## monoclinic Ca11Fe2N10 (calcium iron nitride) (Cm)
r2SCAN results
shear modulus: 30.4 GPa
Young's modulus: 77.8 GPa
Poisson ratio: 0.28
density: 2.87 g/cm³
hydrostatic bulk modulus: 57.2 GPa
universal anisotropy index: 0.86

## hexagonal Hf4InGaC2 (hafnium indium gallium carbide) (P-6m2)
PBEsol results
shear modulus: 103 GPa
Young's modulus: 250 GPa

## orthorhombic Sc2Zr3In10Pb5 intermetallic (F222)
r2SCAN results
shear modulus: 30 GPa
Young's modulus: 80 GPa

## tetragonal La2Au4InSi3 (lanthanum gold indium silicide) (P-4m2)
r2SCAN results
shear modulus: 38.3 GPa
Young's modulus: 103 GPa
Poisson ratio: 0.34
density: 10.1 g/cm³
hydrostatic bulk modulus: 106 GPa
universal anisotropy index: 0.61

## Ba2PdCuSb2 (P-6m2)
r2SCAN+rVV10 results
shear modulus: 27.7 GPa
Young's modulus: 71.1 GPa
Poisson ratio: 0.28
density: 6.51 g/cm³
hydrostatic bulk modulus: 53.4 GPa
universal anisotropy index: 0.21

## tetragonal CaPtGeSi2 (I4mm)
r2SCAN results
shear modulus: 42.5 GPa
Young's modulus: 112 GPa
Poisson ratio: 0.32
density: 6.59 g/cm³
hydrostatic bulk modulus: 103 GPa
universal anisotropy index: 0.09

## tetragonal copper aluminum selenide (P42/m)
r2SCAN+rVV10 results
shear modulus: 8.3 GPa
Young's modulus: 21.5 GPa
Poisson ratio: 0.30
density: 4.13 g/cm³
hydrostatic bulk modulus: 17.3 GPa
universal anisotropy index: 3.0
lab value: CuAlSe2 (chalcopyrite, I-42d): density = 4.7 g/cm³, bulk modulus = 84 GPa

## Mg14AlBi (P-6m2)
r2SCAN results
shear modulus: 19 GPa
Young's modulus: 49 GPa

## MoPt2-type VPt2
r2SCAN results
shear modulus: 119 GPa
Young's modulus: 306 GPa
Poisson ratio: 0.29
density: 16.8 g/cm³
hydrostatic bulk modulus: 240 GPa
universal anisotropy index: 0.84

## orthorhombic nickelic oxide (Fddd)
r2SCAN+U results
shear modulus: 82 GPa
Young's modulus: 209 GPa

## YScNi2B2C2 (P4mm)
r2SCAN results
shear modulus: 91.4 GPa
Young's modulus: 234 GPa
Poisson ratio: 0.28
density: 5.42 g/cm³
hydrostatic bulk modulus: 176 GPa
universal anisotropy index: 0.40

## hexagonal Hf3Nb2Ga3 intermetallic (P63/mcm)
r2SCAN results
shear modulus: 91.4 GPa
Young's modulus: 227 GPa
Poisson ratio: 0.24
density: 10.5 g/cm³
hydrostatic bulk modulus: 146 GPa
universal anisotropy index: 0.07

## tetragonal K2Ac2Ti3O10 (potassium actinium titanium oxide) (I4/mmm)
r2SCAN results
shear modulus: 58.8 GPa
Young's modulus: 151 GPa
Poisson ratio: 0.28
density: 6.02 g/cm³
hydrostatic bulk modulus: 111 GPa
universal anisotropy index: 1.1

## Sr3Mg4Au4 (Immm)
r2SCAN results
shear modulus: 20.1 GPa
Young's modulus: 53.2 GPa
Poisson ratio: 0.32
density: 6.93 g/cm³
hydrostatic bulk modulus: 48.9 GPa
universal anisotropy index: 0.98

## C6H11BrN2O (P-1)
r2SCAN+rVV10 results
shear modulus: 5.6 GPa
Young's modulus: 14.8 GPa
Poisson ratio: 0.31
density: 1.73 g/cm³
hydrostatic bulk modulus: 12.5 GPa
universal anisotropy index: 3.3

## Ir5Pt4 (I4/mmm)
r2SCAN results
shear modulus: 139 GPa
Young's modulus: 364 GPa
Poisson ratio: 0.31
density: 21.9 g/cm³
hydrostatic bulk modulus: 323 GPa
universal anisotropy index: 0.07